First-principles data

According to OFR2, Cu2Ga2Zr (space group I4/mmm) has a cell volume V (Z = 2) of 151.3 Å³.